Computed values

r2SCAN + spin-orbit coupling gives BaYAgTe3 [Cmcm] (remark: The undoped crystal's own electrons and holes change the coefficient by 10 μV/K or more up to 10¹⁸ per cm³ at 900 K, and the second set's often at heavier doping and lower temperature too. Those values hang on the gap, and on giving electrons and holes the same relaxation time. r2SCAN usually makes a gap too narrow. HSE06 gives these bands a gap of 1.09 eV) an intrinsic σ/τ along the a axis at 600 K of 0.0018 ×10¹⁸ per Ω m s, an intrinsic σ/τ along the a axis at 900 K of 0.046 ×10¹⁸ per Ω m s, an intrinsic b-axis conductivity per unit relaxation time (σ_b/τ) at T = 600 K of 0.00068 ×10¹⁸ per Ω m s, an intrinsic b-axis conductivity per unit relaxation time (σ_b/τ) at T = 900 K of 0.019 ×10¹⁸ per Ω m s, a ratio of c-axis electrical conductivity to relaxation time at 600 K without doping of 0.00092 ×10¹⁸ per Ω m s and a ratio of c-axis electrical conductivity to relaxation time at 900 K without doping of 0.024 ×10¹⁸ per Ω m s.
r2SCAN + spin-orbit coupling predicts that Sr5P4 [Cmce] (remark: The undoped crystal's own electrons and holes change the coefficient by 10 μV/K or more up to 10¹⁸ per cm³ at 900 K, and the second set's often at heavier doping and lower temperature too. Those values hang on the gap, and on giving electrons and holes the same relaxation time. r2SCAN usually makes a gap too narrow. HSE06 gives these bands a gap of 1.49 eV) has an intrinsic σ/τ along the a axis at 600 K of 2.7e-05 ×10¹⁸ per Ω m s, an intrinsic σ/τ along the a axis at 900 K of 0.0012 ×10¹⁸ per Ω m s, an intrinsic b-axis conductivity per unit relaxation time (σ_b/τ) at T = 600 K of 0.00069 ×10¹⁸ per Ω m s, an intrinsic b-axis conductivity per unit relaxation time (σ_b/τ) at T = 900 K of 0.033 ×10¹⁸ per Ω m s, a ratio of c-axis electrical conductivity to relaxation time at 600 K without doping of 0.0010 ×10¹⁸ per Ω m s and a ratio of c-axis electrical conductivity to relaxation time at 900 K without doping of 0.046 ×10¹⁸ per Ω m s.
r2SCAN + spin-orbit coupling gives BaBi2Se4 [Cmcm] (remark: The undoped crystal's own electrons and holes change the coefficient by 10 μV/K or more up to 10¹⁹ per cm³ at 600 K and up to 10²⁰ at 900 K, and the second set's often at heavier doping and lower temperature too. Those values, of which some even have their sign reversed, hang on the gap, and on giving electrons and holes the same relaxation time. r2SCAN usually makes a gap too narrow. HSE06 gives these bands a gap of 0.38 eV) a σ/τ (undoped, 300 K) of 0.0085 ×10¹⁸ per Ω m s, a σ/τ (undoped, 600 K) of 0.36 ×10¹⁸ per Ω m s and a σ/τ (undoped, 900 K) of 1.5 ×10¹⁸ per Ω m s.
HSE06 + spin-orbit coupling gives ZnGa2Te4 [P-42m] a σ/τ (undoped, 600 K) of 0.00011 ×10¹⁸ per Ω m s and a σ/τ (undoped, 900 K) of 0.0079 ×10¹⁸ per Ω m s.
r2SCAN + spin-orbit coupling predicts that SbAs₃Se₆ [P2₁/m, No. 11] (remark: The undoped crystal's own electrons and holes change the coefficient by 10 μV/K or more up to 10¹⁸ per cm³ at 600 K and up to 10¹⁹ at 900 K, and the second set's often at heavier doping and lower temperature too. Those values, of which some even have their sign reversed, hang on the gap, and on giving electrons and holes the same relaxation time. r2SCAN usually makes a gap too narrow. HSE06 gives these bands a gap of 0.91 eV) has an intrinsic conductivity per unit relaxation time (σ/τ) along the best-conducting principal axis at T = 300 K of 3.9e-05 ×10¹⁸ per Ω m s, an intrinsic conductivity per unit relaxation time (σ/τ) along the best-conducting principal axis at T = 600 K of 0.044 ×10¹⁸ per Ω m s, an intrinsic conductivity per unit relaxation time (σ/τ) along the best-conducting principal axis at T = 900 K of 0.54 ×10¹⁸ per Ω m s, an intrinsic conductivity per relaxation time σ/τ at 300 K along the second most conductive axis of 1.5e-05 ×10¹⁸ per Ω m s, an intrinsic conductivity per relaxation time σ/τ at 600 K along the second most conductive axis of 0.014 ×10¹⁸ per Ω m s and an intrinsic conductivity per relaxation time σ/τ at 900 K along the second most conductive axis of 0.15 ×10¹⁸ per Ω m s.
r2SCAN + spin-orbit coupling gives AlSnSe₂ [I4/mcm, No. 140] (remark: The undoped crystal's own electrons and holes change the coefficient by 10 μV/K or more up to 10²¹ per cm³ at 300 K, up to 10²¹ at 600 K and up to 10²¹ at 900 K, and the second set's often at heavier doping and lower temperature too. Those values, of which some even have their sign reversed, hang on the overlap, and on giving electrons and holes the same relaxation time. r2SCAN can close a real gap. HSE06 gives these bands no gap) a σ/τ (undoped, 300 K) of 250 ×10¹⁸ per Ω m s, a σ/τ (undoped, 600 K) of 250 ×10¹⁸ per Ω m s and a σ/τ (undoped, 900 K) of 240 ×10¹⁸ per Ω m s.
r2SCAN + spin-orbit coupling gives C₄H₆ClCuN₁₀ [P2/c, No. 13] (remark: The undoped crystal's own electrons and holes change the coefficient by 10 μV/K or more up to 10¹⁸ per cm³ at 300 K, up to 10²⁰ at 600 K and up to 10²⁰ at 900 K, and the second set's often at heavier doping and lower temperature too. Those values hang on the gap, and on giving electrons and holes the same relaxation time. r2SCAN usually makes a gap too narrow. HSE06 gives these bands a gap of 1.34 eV; The holes are so heavy that they may hop rather than move in bands, which the calculation assumes) an intrinsic conductivity per unit relaxation time (σ/τ) along the best-conducting principal axis at T = 300 K of 0.0025 ×10¹⁸ per Ω m s, an intrinsic conductivity per unit relaxation time (σ/τ) along the best-conducting principal axis at T = 600 K of 0.32 ×10¹⁸ per Ω m s, an intrinsic conductivity per unit relaxation time (σ/τ) along the best-conducting principal axis at T = 900 K of 1.5 ×10¹⁸ per Ω m s, an intrinsic conductivity per relaxation time σ/τ at 300 K along the second most conductive axis of 0.00042 ×10¹⁸ per Ω m s, an intrinsic conductivity per relaxation time σ/τ at 600 K along the second most conductive axis of 0.033 ×10¹⁸ per Ω m s and an intrinsic conductivity per relaxation time σ/τ at 900 K along the second most conductive axis of 0.14 ×10¹⁸ per Ω m s.
r2SCAN + spin-orbit coupling gives Cu₂HgSnSe₂S₂ [C2, No. 5] (remark: The undoped crystal's own electrons and holes change the coefficient by 10 μV/K or more up to 10¹⁹ per cm³ at 300 K, up to 10²⁰ at 600 K and up to 10²⁰ at 900 K, and the second set's often at heavier doping and lower temperature too. Those values, of which some even have their sign reversed, hang on the gap, and on giving electrons and holes the same relaxation time. r2SCAN can close a real gap. HSE06 gives these bands a gap of 0.49 eV) a σ_3/τ (undoped, 300 K) of 0.70 ×10¹⁸ per Ω m s, a σ_3/τ (undoped, 600 K) of 2.0 ×10¹⁸ per Ω m s and a σ_3/τ (undoped, 900 K) of 4.0 ×10¹⁸ per Ω m s.
r2SCAN + spin-orbit coupling predicts that As2Se2S [R-3m] (remark: The undoped crystal's own electrons and holes change the coefficient by 10 μV/K or more up to 10¹⁸ per cm³ at 600 K and up to 10¹⁹ at 900 K, and the second set's often at heavier doping and lower temperature too. Those values hang on the gap, and on giving electrons and holes the same relaxation time. r2SCAN usually makes a gap too narrow. HSE06 gives these bands a gap of 0.80 eV) has a σ/τ (undoped, 300 K) of 2.3e-05 ×10¹⁸ per Ω m s, a σ/τ (undoped, 600 K) of 0.024 ×10¹⁸ per Ω m s and a σ/τ (undoped, 900 K) of 0.34 ×10¹⁸ per Ω m s.
r2SCAN + spin-orbit coupling predicts that Ag₂HgGeTe₃Se [Cm, No. 8] (remark: The undoped crystal's own electrons and holes change the coefficient by 10 μV/K or more up to 10¹⁸ per cm³ at 300 K, up to 10¹⁹ at 600 K and up to 10²⁰ at 900 K, and the second set's often at heavier doping and lower temperature too. Those values, of which some even have their sign reversed, hang on the gap, and on giving electrons and holes the same relaxation time. r2SCAN usually makes a gap too narrow. HSE06 gives these bands a gap of 0.38 eV) has an intrinsic conductivity per unit relaxation time (σ/τ) along the best-conducting principal axis at T = 300 K of 0.21 ×10¹⁸ per Ω m s, an intrinsic conductivity per unit relaxation time (σ/τ) along the best-conducting principal axis at T = 600 K of 1.3 ×10¹⁸ per Ω m s, an intrinsic conductivity per unit relaxation time (σ/τ) along the best-conducting principal axis at T = 900 K of 3.7 ×10¹⁸ per Ω m s, an intrinsic conductivity per relaxation time σ/τ at 300 K along the second most conductive axis of 0.17 ×10¹⁸ per Ω m s, an intrinsic conductivity per relaxation time σ/τ at 600 K along the second most conductive axis of 1.1 ×10¹⁸ per Ω m s and an intrinsic conductivity per relaxation time σ/τ at 900 K along the second most conductive axis of 2.8 ×10¹⁸ per Ω m s.
HSE06 + spin-orbit coupling predicts that YAgSn [P6₃mc, No. 186] has an intrinsic σ/τ along the a axis at 300 K of 92 ×10¹⁸ per Ω m s, an intrinsic σ/τ along the a axis at 600 K of 92 ×10¹⁸ per Ω m s, an intrinsic σ/τ along the a axis at 900 K of 93 ×10¹⁸ per Ω m s, a ratio of c-axis electrical conductivity to relaxation time at 300 K without doping of 35 ×10¹⁸ per Ω m s, a ratio of c-axis electrical conductivity to relaxation time at 600 K without doping of 36 ×10¹⁸ per Ω m s and a ratio of c-axis electrical conductivity to relaxation time at 900 K without doping of 38 ×10¹⁸ per Ω m s.
r2SCAN + spin-orbit coupling predicts that La₂PdS₃ [C2/c, No. 15] has a σ/τ (undoped, 900 K) of 0.0029 ×10¹⁸ per Ω m s.
r2SCAN + spin-orbit coupling gives CaZnGe [P6₃/mmc, No. 194] (remark: The undoped crystal's own electrons and holes change the coefficient by 10 μV/K or more up to 10²⁰ per cm³ at 300 K, up to 10²⁰ at 600 K and up to 10²⁰ at 900 K, and the second set's often at heavier doping and lower temperature too. Those values, of which some even have their sign reversed, hang on the overlap, and on giving electrons and holes the same relaxation time. r2SCAN can close a real gap. HSE06 gives these bands no gap) an intrinsic σ/τ along the a axis at 300 K of 34 ×10¹⁸ per Ω m s, an intrinsic σ/τ along the a axis at 600 K of 42 ×10¹⁸ per Ω m s, an intrinsic σ/τ along the a axis at 900 K of 53 ×10¹⁸ per Ω m s, a ratio of c-axis electrical conductivity to relaxation time at 600 K without doping of 22 ×10¹⁸ per Ω m s and a ratio of c-axis electrical conductivity to relaxation time at 900 K without doping of 25 ×10¹⁸ per Ω m s.
r2SCAN + spin-orbit coupling predicts that ZnSiAsP [Cc] has an intrinsic conductivity per unit relaxation time (σ/τ) along the best-conducting principal axis at T = 900 K of 0.0014 ×10¹⁸ per Ω m s, an intrinsic conductivity per relaxation time σ/τ at 900 K along the second most conductive axis of 0.0013 ×10¹⁸ per Ω m s and a σ_3/τ (undoped, 900 K) of 0.0011 ×10¹⁸ per Ω m s.
r2SCAN + spin-orbit coupling predicts that 2H-WTe2 [P63/mmc] (remark: The undoped crystal's own electrons and holes change the coefficient by 10 μV/K or more up to 10¹⁹ per cm³ at 900 K, and the second set's often at heavier doping and lower temperature too. Those values hang on the gap, and on giving electrons and holes the same relaxation time. r2SCAN usually makes a gap too narrow. HSE06 gives these bands a gap of 0.98 eV) has a σ/τ (undoped, 600 K) of 0.0059 ×10¹⁸ per Ω m s and a σ/τ (undoped, 900 K) of 0.14 ×10¹⁸ per Ω m s.
r2SCAN + spin-orbit coupling predicts that MgB4 [Pnma] (remark: The undoped crystal's own electrons and holes change the coefficient by 10 μV/K or more up to 10¹⁸ per cm³ at 600 K and up to 10¹⁹ at 900 K, and the second set's often at heavier doping and lower temperature too. Those values hang on the gap, and on giving electrons and holes the same relaxation time. r2SCAN usually makes a gap too narrow. HSE06 gives these bands a gap of 0.67 eV) has a σ/τ (undoped, 300 K) of 0.00060 ×10¹⁸ per Ω m s, a σ/τ (undoped, 600 K) of 0.11 ×10¹⁸ per Ω m s and a σ/τ (undoped, 900 K) of 0.78 ×10¹⁸ per Ω m s.
HSE06 + spin-orbit coupling gives Ga₅P₃Se₃ [Pmm2, No. 25] a σ/τ (undoped, 900 K) of 0.00036 ×10¹⁸ per Ω m s.
HSE06 + spin-orbit coupling predicts that Bi₃In₃S₈ [R3̄m, No. 166] has an intrinsic σ/τ along the a axis at 300 K of 200 ×10¹⁸ per Ω m s, an intrinsic σ/τ along the a axis at 600 K of 200 ×10¹⁸ per Ω m s, an intrinsic σ/τ along the a axis at 900 K of 200 ×10¹⁸ per Ω m s, a ratio of c-axis electrical conductivity to relaxation time at 300 K without doping of 120 ×10¹⁸ per Ω m s, a ratio of c-axis electrical conductivity to relaxation time at 600 K without doping of 120 ×10¹⁸ per Ω m s and a ratio of c-axis electrical conductivity to relaxation time at 900 K without doping of 120 ×10¹⁸ per Ω m s.
HSE06 + spin-orbit coupling predicts that BaAg₂SnS₄ [I222, No. 23] has a σ/τ (undoped, 900 K) of 0.00061 ×10¹⁸ per Ω m s.
r2SCAN + spin-orbit coupling predicts that CaZnPb [P6₃mc, No. 186] (remark: The undoped crystal's own electrons and holes change the coefficient by 10 μV/K or more up to 10²⁰ per cm³ at 300 K, up to 10²⁰ at 600 K and up to 10²¹ at 900 K, and the second set's often at heavier doping and lower temperature too. Those values, of which some even have their sign reversed, hang on the overlap, and on giving electrons and holes the same relaxation time. r2SCAN can close a real gap. HSE06 gives these bands no gap) has an intrinsic σ/τ along the a axis at 300 K of 71 ×10¹⁸ per Ω m s, an intrinsic σ/τ along the a axis at 600 K of 73 ×10¹⁸ per Ω m s, an intrinsic σ/τ along the a axis at 900 K of 76 ×10¹⁸ per Ω m s, a ratio of c-axis electrical conductivity to relaxation time at 300 K without doping of 29 ×10¹⁸ per Ω m s, a ratio of c-axis electrical conductivity to relaxation time at 600 K without doping of 30 ×10¹⁸ per Ω m s and a ratio of c-axis electrical conductivity to relaxation time at 900 K without doping of 34 ×10¹⁸ per Ω m s.
HSE06 + spin-orbit coupling predicts that velikite (Cu₂HgSnS₄) has a σ/τ (undoped, 600 K) of 0.0044 ×10¹⁸ per Ω m s and a σ/τ (undoped, 900 K) of 0.083 ×10¹⁸ per Ω m s.
r2SCAN + spin-orbit coupling gives IrTaO₄ [I4₁md, No. 109] (remark: The undoped crystal's own electrons and holes change the coefficient by 10 μV/K or more up to 10¹⁸ per cm³ at 900 K, and the second set's often at heavier doping and lower temperature too. Those values hang on the gap, and on giving electrons and holes the same relaxation time. r2SCAN usually makes a gap too narrow. HSE06 gives these bands a gap of 2.34 eV) an intrinsic σ/τ along the a axis at 600 K of 5.6e-05 ×10¹⁸ per Ω m s, an intrinsic σ/τ along the a axis at 900 K of 0.0054 ×10¹⁸ per Ω m s, a ratio of c-axis electrical conductivity to relaxation time at 600 K without doping of 8e-05 ×10¹⁸ per Ω m s and a ratio of c-axis electrical conductivity to relaxation time at 900 K without doping of 0.0074 ×10¹⁸ per Ω m s.
HSE06 + spin-orbit coupling gives CuRhS₂ [R3̄m, No. 166] a σ/τ (undoped, 900 K) of 0.00090 ×10¹⁸ per Ω m s.
HSE06 + spin-orbit coupling predicts that CaYAgSe₃ [P2₁/m, No. 11] has a σ/τ (undoped, 900 K) of 0.00054 ×10¹⁸ per Ω m s.
r2SCAN + spin-orbit coupling predicts that CdZnSe₂ [P4̄m2, No. 115] has a σ/τ (undoped, 900 K) of 0.0022 ×10¹⁸ per Ω m s.
HSE06 + spin-orbit coupling gives AsTeSe2 [P1] a σ/τ (undoped, 900 K) of 0.0018 ×10¹⁸ per Ω m s.
r2SCAN + spin-orbit coupling predicts that rubidium tetrabromoaurate [P2₁/c, No. 14] (remark: The undoped crystal's own electrons and holes change the coefficient by 10 μV/K or more up to 10¹⁸ per cm³ at 900 K, and the second set's often at heavier doping and lower temperature too. Those values hang on the gap, and on giving electrons and holes the same relaxation time. r2SCAN usually makes a gap too narrow; The holes are so heavy that they may hop rather than move in bands, which the calculation assumes) has a σ/τ (undoped, 900 K) of 0.00055 ×10¹⁸ per Ω m s.
HSE06 + spin-orbit coupling gives BiSb₃Te₆ [Cm, No. 8] a σ_3/τ (undoped, 300 K) of 0.059 ×10¹⁸ per Ω m s, a σ_3/τ (undoped, 600 K) of 0.67 ×10¹⁸ per Ω m s and a σ_3/τ (undoped, 900 K) of 1.9 ×10¹⁸ per Ω m s.
r2SCAN + spin-orbit coupling gives Re2SbO6 [C2/c] (remark: The undoped crystal's own electrons and holes change the coefficient by 10 μV/K or more up to 10²¹ per cm³ at 300 K, up to 10²¹ at 600 K and up to 10²¹ at 900 K, and the second set's often at heavier doping and lower temperature too. Those values, of which some even have their sign reversed, hang on the overlap, and on giving electrons and holes the same relaxation time. r2SCAN can close a real gap. HSE06 gives these bands no gap) a σ_3/τ (undoped, 300 K) of 7.4 ×10¹⁸ per Ω m s, a σ_3/τ (undoped, 600 K) of 7.5 ×10¹⁸ per Ω m s and a σ_3/τ (undoped, 900 K) of 7.7 ×10¹⁸ per Ω m s.
HSE06 + spin-orbit coupling gives Mg₃Hg₂Se₅ [I4̄m2, No. 119] an intrinsic σ/τ along the a axis at 900 K of 0.0014 ×10¹⁸ per Ω m s and a ratio of c-axis electrical conductivity to relaxation time at 900 K without doping of 0.00079 ×10¹⁸ per Ω m s.
HSE06 + spin-orbit coupling predicts that AuTe₂Cl [Cmcm, No. 63] has an intrinsic σ/τ along the a axis at 300 K of 45 ×10¹⁸ per Ω m s, an intrinsic σ/τ along the a axis at 600 K of 50 ×10¹⁸ per Ω m s and an intrinsic σ/τ along the a axis at 900 K of 59 ×10¹⁸ per Ω m s.
r2SCAN + spin-orbit coupling predicts that CsMo₃Se₃ [P6₃/m, No. 176] (remark: The undoped crystal's own electrons and holes change the coefficient by 10 μV/K or more up to 10²⁰ per cm³ at 300 K, up to 10²⁰ at 600 K and up to 10²⁰ at 900 K, and the second set's often at heavier doping and lower temperature too. Those values, of which some even have their sign reversed, hang on the gap, and on giving electrons and holes the same relaxation time. r2SCAN usually makes a gap too narrow. HSE06 gives these bands a gap of 0.02 eV) has an intrinsic σ/τ along the a axis at 300 K of 0.0054 ×10¹⁸ per Ω m s, an intrinsic σ/τ along the a axis at 600 K of 0.021 ×10¹⁸ per Ω m s, an intrinsic σ/τ along the a axis at 900 K of 0.053 ×10¹⁸ per Ω m s, a ratio of c-axis electrical conductivity to relaxation time at 300 K without doping of 160 ×10¹⁸ per Ω m s, a ratio of c-axis electrical conductivity to relaxation time at 600 K without doping of 190 ×10¹⁸ per Ω m s and a ratio of c-axis electrical conductivity to relaxation time at 900 K without doping of 190 ×10¹⁸ per Ω m s.